Calculations on La1 Ru2 [P6/mmm, #191] with PW91 yield a cell volume of 68.58 Å³ and a number of atoms in the cell of 3. With OFR2, we obtain for Ba1 Mg1 O1 Sr2 [P4/mmm, #123] a cell volume (Z = 1) of 153.7 Å³ and a volume per atom of 30.75 Å³.